Simulation summary

We ran r2SCAN on amorphous Co54B26Fe20 (remark: a learned potential made the glass) and found that its lattice vibrational entropy at 300 K is 2.81 k_B per atom and its zero-point energy (ZPE) is 53.1 meV/atom.
When In8Mg4Sr (space group I4/mmm, no. 139) is calculated with r2SCAN, the ΔE_hull is 26 meV/atom, the atomization energy per atom is 2.35 eV atom⁻¹, the density of states at the Fermi level is 0.38 per eV per atom, the band-structure Sommerfeld coefficient γ_band is 11.6 mJ/(mol K²) and the crystallographic density D_x is 5.59 g/cm3.